DFT results

calcium defect in Al2Ga28In6N36 | VASP (PBE+U) | defect level above the VBM 0.5647 eV | base-10 logarithm of the hole capture coefficient -5.76 cm³/s | DLTS peak position 247 K | PL emission energy 1.59 eV
Heusler ScCu2Al, using the ScCu2Ga cell parameters | GGA-PBEsol | density of states within about 0.2 eV of the Fermi energy 0.385 states/eV per atom | mean Fermi velocity ⟨v_F⟩ 5.637 10⁵ m/s | Hill-averaged shear modulus G_H 56.38 GPa | modulus of elasticity (Hill average) 147.3 GPa | elastic modulus C11 173.3 GPa | elastic modulus C12 103.0 GPa
Sr2MgP2 [Cmc21] | G0W0 with the Bethe-Salpeter equation (from r2SCAN) | G0W0-BSE energy of the first direct exciton 2.36 eV | calculated exciton binding energy included in the optical gap 0.22 eV
Cs4Co3F12 [R-3m] | r2SCAN+U | calculated density 4.32 g/cm3
Ti3V2Sn3 [P63/mcm], double counting: fixed, kelvin: 600 | PBEsol+DMFT at 600 K with a fixed double counting | magnetic-ion contribution to the states at the poorer edge of the DMFT gap (0 if there is no gap or a wide band sets it) 0.0 %
AgBe2InTe4 [I-4] | PET-OMAD, harmonic (on a structure that the potential relaxed and DFT didn't) | lowest Γ-point optical phonon frequency from a machine-learned potential (negative if imaginary) 51 cm-1 | highest Γ-point phonon frequency without LO-TO splitting (machine-learning potential) 463 cm-1 | lowest phonon frequency at cell-doubling wavevectors from a machine-learning potential (negative if imaginary) 38 cm-1 | largest imaginary phonon frequency from a machine-learning potential (given as negative, 0 if none) 0 cm-1 | maximum phonon frequency (machine-learning potential) 470 cm-1 | first moment of the normalised phonon DOS from a machine-learned potential 187 cm-1
BaSbO3Br [R-3] | r²SCAN | calculated Kane energy at the minimum direct band gap 1.21 eV
Yb2B3 [Cmcm], treated as non-magnetic | r²SCAN | modulus of rigidity (G) 67 GPa | Young's modulus E 155 GPa
K2VO2(AsO4) [Pmc21] | r²SCAN | calculated density 3.22 g/cm3 | decomposition energy ΔE_d (compound minus competing phases) -5 meV per atom | cohesive energy 4.74 eV per atom
TiCoCu2 [P4mm] | GGA-PBEsol | lowest ω_opt(Γ) (< 0 if imaginary) 156.3 cm-1
CsMnTe2 [I-4m2] | r²SCAN | calculated density 4.84 g/cm3 | decomposition energy ΔE_d (compound minus competing phases) 156 meV per atom | cohesive energy 2.88 eV per atom | total DOS at the Fermi energy 0.40 per eV per atom
layered LiRhO2 [R-3m] | GW (G0W0@PBE) | calculated energy band gap 2.63 eV
MgMn2Se4 [Fd-3m], FM state | r²SCAN | calculated energy band gap 0.00 eV
Ge4SSe2Te [Pm] | GW (G0W0@PBE) | calculated E_g^dir 1.114 eV
VMoCl6 [Fdd2] | r2SCAN+U+rVV10 | calculated energy band gap 1.33 eV
sodium hydrogen fluoride [R-3m] | HSE06@PBE | calculated E_g^dir 9.148 eV
AlSb [F-43m] | HSE06 with spin-orbit coupling | difference between the direct and fundamental band gaps (HSE06+SOC) 0.69 eV | HSE06 band gap reduction due to spin-orbit coupling 0.23 eV
Ruddlesden-Popper cesium tetrachlorocadmate | r2SCAN+rVV10 | magnetic moment per atom 0.00 μ_B/atom
Chevrel-phase TlMo6Se8 | r²SCAN | V/N 22.3 Å³/atom
Ca3Pt2 [R-3] | r²SCAN | calculated density 6.78 g/cm3 | decomposition energy ΔE_d (compound minus competing phases) -24 meV per atom | cohesive energy 4.43 eV per atom | total DOS at the Fermi energy 0.38 per eV per atom
GeSbTe2 [R-3m] | r²SCAN | integrated solar absorptance A_sol of an optically flat surface 16 % | −ε_1/ε_2 at 300 nm 3.26 | R(300 nm) 82 % | light transmittance τ_v of a layer of thickness 10 nm under daylight illumination 16 % | absolute reflectance anisotropy between polarizations at 300 nm 4 points
Li2Mg2Pt [R-3m] | r2SCAN+rVV10 | magnetic moment per atom 0.00 μ_B/atom
BaMg2Sb2 [P-3m1] | GW (G0W0@PBE) | calculated E_g^dir 2.205 eV
w-aluminum nitride, +1.5% [11-20] uniaxial strain, lateral dimensions fixed | GGA-PBEsol | mean NN distance 1.900 Å | minimum distance from N to its nearest neighbors 1.900 Å | maximum distance from N to its first-shell neighbors 1.911 Å